DFT results

Pb4Se3S [Pm-3m]
functional: SevenNet-0 (machine-learned potential)
unit-cell volume: 234.6 Å³
number of atoms in the cell: 8

La4Rh3Si [Pmm2]
functional: r2SCAN meta-GGA
unit-cell volume: 195.2 Å³
number of atoms in the cell: 8

YScN2 [P4/mmm]
functional: r2SCAN meta-GGA
unit-cell volume: 52.68 Å³
number of formula units Z: 1

CaLa2O6Zr [R3, #146]
functional: r2SCAN meta-GGA
unit-cell volume (hexagonal axes): 462.3 Å³
number of formula units Z: 3

KCr3O6 [P2/m]
functional: r2SCAN+U
unit-cell volume (Z = 2): 255.8 Å³

GaK2NaO3 [Cmme, #67]
functional: r2SCAN meta-GGA
unit-cell volume: 445.5 Å³
number of formula units Z: 4

Cs2HfF6 [P-3m1]
functional: r2SCAN+rVV10
unit-cell volume: 169.1 Å³
number of formula units Z: 1

La4O4Pb3Sn [I4mm, #107]
functional: r2SCAN meta-GGA
unit-cell volume: 577.6 Å³
number of atoms in the cell: 24

cesium antimony bromide [P-3m1, #164]
functional: r2SCAN-L
unit-cell volume (14 atoms): 532.8 Å³

Al2O4Zn spinel [Fd-3m, #227]
functional: rigid-ion Morse (force field)
unit-cell volume: 522.0 Å³
number of formula units Z: 8

orthorhombic perovskite barium titanate
functional: r2SCAN meta-GGA
unit-cell volume (10 atoms): 130.2 Å³
volume per atom: 13.02 Å³

Ru2TaTi [P2/m, #10]
functional: DFT-LDA
unit-cell volume: 59.73 Å³
number of atoms in the cell: 4

CaGe2In2 [C2/m, #12]
functional: DFT (PBEsol)
unit-cell volume (10 atoms): 244.1 Å³

CoMn2Ni3 [P2/m, #10]
functional: DFT (PBEsol)
remark: not the ground state
unit-cell volume: 64.46 Å³
number of formula units Z: 1

aluminum
functional: DFT (PBEsol)
unit-cell volume (4 atoms): 64.71 Å³

tantalum pentoxide [Pnma, #62]
functional: r2SCAN meta-GGA
unit-cell volume: 338.5 Å³
number of atoms in the cell: 28

SrZrO3 [Pnma]
functional: BEEF-vdW
unit-cell volume: 285.4 Å³
number of formula units Z: 4
volume per atom: 14.27 Å³

aluminum nitride
functional: r2SCAN+rVV10
unit-cell volume (Z = 2): 41.47 Å³

Sc2VZnN [P4/mmm]
functional: r2SCAN meta-GGA
unit-cell volume (5 atoms): 76.84 Å³

CdNi4O8Zn [I-4m2, #119]
functional: DFT (PBE)
unit-cell volume: 300.5 Å³
number of formula units Z: 2
volume per atom: 10.73 Å³

WMo2VC4 [Pmm2]
functional: r2SCAN meta-GGA
unit-cell volume (8 atoms): 80.74 Å³

BiMoSbSe5 [P-1, #2]
functional: r2SCAN+rVV10
unit-cell volume (Z = 8): 1643 Å³

MgTe4Zn3 [Pmn21, #31]
functional: r2SCAN+rVV10
unit-cell volume: 470.7 Å³
number of formula units Z: 2

Mn2IrCo2PdGa2 [Fmm2]
functional: r2SCAN meta-GGA
unit-cell volume: 847.7 Å³
number of formula units Z: 8

PtRhYZn [F-43m, #216]
functional: SevenNet-0 (machine-learned potential)
unit-cell volume: 281.8 Å³
number of formula units Z: 4

BiOs4ReTi6 [P4/nmm, #129]
functional: r2SCAN meta-GGA
unit-cell volume: 413.0 Å³
number of formula units Z: 2
volume per atom: 17.21 Å³

Li2VO(P2O7) [P21/c]
functional: r2SCAN+U
unit-cell volume (Z = 4): 568.9 Å³

HfO6Pb2Zr [P4/mmm, #123]
functional: SevenNet-l3i5 (machine-learned potential)
unit-cell volume: 146.3 Å³
number of formula units Z: 1
volume per atom: 14.63 Å³

H5Pd2Sr [I4/mmm, #139]
functional: r2SCAN meta-GGA
unit-cell volume: 162.7 Å³
number of atoms in the cell: 16

W2TeSe2S [P3m1]
functional: r2SCAN+rVV10
unit-cell volume: 126.5 Å³
number of atoms in the cell: 6

Co2Si2TiW [I-42d, #122]
functional: r2SCAN meta-GGA
unit-cell volume: 334.1 Å³
number of formula units Z: 4

MgSbSr [I4/mmm, #139]
functional: PET-MAD-S 1.6 (machine-learned potential)
unit-cell volume (Z = 4): 353.6 Å³